Task: estimate the r²SCAN result for CuSr₂O₂F₂ [#139].
Answer: bulk modulus B0 100 GPa

Task: estimate the r2SCAN+U result for Cu3GeBr2F6 [C2/m].
Answer: Cu 3d PDOS at EF (states/eV/Cu atom) 0.49, Ge 4s PDOS at EF (states/eV/Ge atom) 0.003, Ge 4p PDOS at EF (states/eV/Ge atom) 0.004, Br 4p PDOS at EF (states/eV/Br atom) 0.27 and F 2p PDOS at EF (states/eV/F atom) 0.021

Task: estimate the r²SCAN result for Cu₂ZrMg [#194].
Answer: bulk modulus B0 107 GPa

Task: estimate the HISS result for the ordered Sc₀.₆Ga₀.₄N(010) surface [#71] (8.9-Å-thick slab).
Answer: calculated Eg 2.6 eV

Q: What does r2SCAN+rVV10 and r2SCAN give for SiP₂S₆ [#146]?
A: The average ħω_LO is 42 meV.

Task: estimate the r²SCAN result for La3YGe2 [Immm].
Answer: mean net atomic charge of La from Bader analysis 1.04 e, mean net atomic charge of Y from Bader analysis 1.01 e and mean net atomic charge of Ge from Bader analysis -2.06 e

Q: What does r²SCAN give for Sr2InAlO5 [Cmc21] (at 600 K)?
A: The lattice heat conductivity is 2.5 W m⁻¹ K⁻¹, the lattice thermal conductivity without isotope scattering is 2.5 W m⁻¹ K⁻¹, the polycrystalline lattice thermal conductivity (100 nm grain size) is 2.2 W m⁻¹ K⁻¹, the lattice thermal diffusivity αL is 0.90 mm²/s, the isochoric heat capacity per unit volume is 2.82 MJ/(m³ K) and the heat-capacity-weighted anharmonic linewidth (% of frequency) is 4.9.

Task: estimate the HSE06 result for LiLa4NiO8 [Cmmm].
Answer: max. abs. magnetic moment per Ni atom (within atomic spheres) 0.84 Bohr magnetons

Q: What does r2SCAN shifted to the HSE06 gap give for NpTm₂N₄ [#55]?
A: The static index of refraction (electronic only) is 2.70, the high-frequency relative permittivity is 7.30, the n(589 nm) is 2.86, the optical anisotropy Δn in the long-wavelength limit is 0.068, the optical birefringence at 589 nm is 0.061 and the direct optical absorption onset E_onset at 1 μm⁻¹ is 2.86 eV.

Task: estimate the r2SCAN+U result for Ti₃NbV₂P₆O₂₄ [#146].
Answer: occupation n_3p per P atom 1.0, VBM-referenced center of mass of the occupied P 3p partial DOS -7.80 eV, occupation n_2p per O atom 5.0 and VBM-referenced center of mass of the occupied O 2p partial DOS -5.58 eV

Q: What does r²SCAN give for the Gd₂NF₃(110) surface [#72]?
A: The VBM depth below vacuum is 4.3 eV.

Task: estimate the r2SCAN+rVV10 result for non-crystalline As₅₀Te₅₀ (remark: a learned potential made the glass).
Answer: mass density ρm 5.349 g/cm3, elastic modulus (E) 20.0 GPa, average coordination number 2.55 and E_form 0.122 eV per atom

Q: What does r2SCAN+U give for TiMnSr₄O₈ [#65] (for T = 600 K)?
A: The lattice heat conductivity is 3.9 W m⁻¹ K⁻¹, the lattice thermal conductivity without isotope scattering is 3.9 W m⁻¹ K⁻¹, the polycrystalline lattice thermal conductivity (100 nm grain size) is 3.1 W m⁻¹ K⁻¹, the lattice thermal diffusivity αL is 1.3 mm²/s, the isochoric heat capacity per unit volume is 2.96 MJ/(m³ K) and the heat-capacity-weighted anharmonic linewidth (% of frequency) is 5.0.

Task: estimate the r²SCAN result for PtYLa [#129].
Answer: CIE 1976 lightness 78, a* (CIELAB colour) 0.00, CIE 1976 b* coordinate 14 and C*ab 14

Task: estimate the r²SCAN result for Zr7B8N3 [R-3m].
Answer: calculated Eg 0.0 eV

Task: estimate the PBEsol result for Al₆PdLa₂ [#164].
Answer: minimum optical phonon frequency ω_min at the Γ point (imaginary modes negative) 77.76 1/cm, e-ph resistivity at 300 K (I ∥ ab) 56.64 uOhm cm, 300 K lattice-scattering resistivity along c 87.67 uOhm cm, electron-phonon coupling strength λ 0.661 and electron MFP at 300 K 3.198 nm